Calculated properties

## ScInAl2N4 in No. 12, ε_biax = -0.8% in the (100) plane
hybrid DFT (HSE06) results
calculated min. direct gap: 3.239 eV

## KAs4O6Cl in No. 191, p-type transport
r2SCAN with spin–orbit coupling results
Seebeck coefficient α for a doping density of 1e+18/cm³ at 900 K: 793 μV K⁻¹
Seebeck coefficient α for a doping density of 1e+19/cm³ at 900 K: 595 μV K⁻¹
Seebeck coefficient α for a doping density of 1e+20/cm³ at 900 K: 396 μV K⁻¹
Seebeck coefficient α for a doping density of 1e+21/cm³ at 900 K: 198 μV K⁻¹

## Ca2Mn(PO4)2·2H2O in P-1
r2SCAN+U and HSE06 results
ε_inf: 2.71
ionic contribution to the dielectric constant: 5.35
index of refraction: 1.65
birefringence Δn: 0.020
normal-incidence reflectance below the band gap: 0.060
electronic part of the polarisability (αel): 16.7 Å³ per formula unit
measured: refractive index = 1.644 (fairfieldite, at 589 nm, single tabulated value)

## LaCu8Zn4 in No. 139
DFT (r2SCAN) results
imaginary part of the interband dielectric function at 3 eV: 9.6
imaginary part of the interband dielectric function at 5 eV: 6.2

## Ti4Sn2C in No. 139
DFT (r2SCAN) results
imaginary part of the interband dielectric function at 0.5 eV: 50
imaginary part of the interband dielectric function at 0.75 eV: 42
imaginary part of the interband dielectric function at 1 eV: 29
imaginary part of the interband dielectric function at 1.25 eV: 20
imaginary part of the interband dielectric function at 1.5 eV: 19
imaginary part of the interband dielectric function at 2 eV: 17

## low-temperature ludwigite Fe3O2(BO3)
r2SCAN+U results
energy separation to the next valence band of the same spin: 0.00 eV

## C14H14Br2N4Pb in No. 13
r2SCAN+rVV10 shifted to the HSE06 gap results
index of refraction for b-polarized light (589 nm): 1.74
n(589 nm) at 12° from c: 1.84
n(589 nm) at 40° from the a axis: 2.15

## davanite (K2TiSi6O15)
r2SCAN shifted to the HSE06 gap results
zero-frequency electronic refractive index: 1.62
ε_inf: 2.61
refractive index n (λ = 589 nm): 1.63
long-wavelength birefringence: 0.024
birefringence at 589 nm: 0.027
Abbe number: 48
measured: refractive index = 1.684 (davanite, at 589 nm, middle principal value)